compound, space group, case, method, remark, result
Na3PaNp2N6, C2/m, -, r2SCAN meta-GGA, -, hole eff. mass (b direction) 4.1 m_0; valence-band hole effective mass at an angle of 6° to the reciprocal axis c* 4.4 m_0; effective hole mass along a direction 6° from the a axis 19 m_0
Na2Li2Cl3Br, P4/mmm, -, r2SCAN+D3(BJ), -, ΔEf -2.06 eV per atom
Ga3Al5P5Sb3, Pmm2, "Si-on-Al substitution (site 2 of 5), 1 in 10", PBEsol+D3(BJ), doubtful: it includes the strain energy of another functional's geometry, energy of substitution 1.11 eV
monoclinic ZrO2, -, pair made of a Cl-on-O substitution and a Ge-on-Zr substitution, HSE06 hybrid DFT, -, μ_spin(q = +1) 0 μB; μ_spin(q = -1) 0 μB
CaMn2Sb2, P2_1/m, -, DFT (PBEsol), -, lowest zone-centre optic mode frequency (negative when imaginary) 71.52 cm-1
SnSi26C27, F-43m, (111) surface plane, r2SCAN meta-GGA, may be polar, surface energy per unit area 3.75 J m-2
hexagonal LaZn5 (0001)/hexagonal Mo2GaC (0001), -, -, r2SCAN+rVV10, -, ideal work of separation (W_sep) 4.32 J m-2; shortest interatomic distance across the interface 2.68 angstrom; work function difference (LaZn5 minus Mo2GaC) 0.06 eV
Mg30ZnNiO32, P4/mmm, "temperature: 300, mass of: Zn, mass: 118.7", "Boltzmann equation in r2SCAN+U, with Zn's mass set to 118.7", without scattering by spins, "lattice thermal conductivity along the b axis at 300 K (BTE, r2SCAN+U) with the atomic mass of one element modified 26.14 W/m-K; c-axis lattice thermal conductivity at 300 K from the Boltzmann transport equation in r2SCAN+U with the atomic mass of one element modified 25.99 W/m-K"
V5Ga3, I-4m2, -, r2SCAN meta-GGA, "metallic, and in good metals electrons carry most of the heat", bulk-to-shear modulus ratio 2.67; vl 6.03 km s⁻¹; transverse speed of sound 3.01 km s⁻¹; average sound speed v_avg 3.38 km s⁻¹; Debye temperature 422 K; minimum phonon thermal conductivity 1.2 W/m-K
BeB4O6(OH)2, P2_1, -, r2SCAN meta-GGA, -, ΔEf -2.30 eV per atom
BiInSn2Se5, Cmc2_1, -, r2SCAN+rVV10, -, hole effective mass along the c axis 0.58 m_0; a-axis hole effective mass 0.73 m_0; hole eff. mass (b direction) 2.3 m_0
Ti6In2P, P-62m, -, r2SCAN meta-GGA, -, resistivity–mean free path product along the worst axis 39.6 ×10⁻¹⁶ Ω m²
PbEuTe2, P4/mmm, -, r2SCAN+U, -, mean Eu spin moment together with the spin it induces in its surroundings 6.98 μB
RbNa2BiI6, R3, -, r2SCAN+rVV10, -, ΔEf -1.11 eV per atom
non-crystalline (SiO2)0.62(CaO)0.29(ZrO2)0.09, -, -, r2SCAN+rVV10, a learned potential made the glass; this method failed its lab check; its conductivities tend to be low, AF thermal conductivity at 100 K 0.425 W/m-K; AF thermal conductivity at 150 K 0.571 W/m-K; AF thermal conductivity at 200 K 0.667 W/m-K; AF thermal conductivity at 250 K 0.733 W/m-K; AF thermal conductivity at 400 K 0.849 W/m-K; AF thermal conductivity at 500 K 0.890 W/m-K
Zr3PO, R-3, -, HSE06 hybrid DFT, -, density of states within about 0.2 eV of the Fermi energy 0.252 states/eV per atom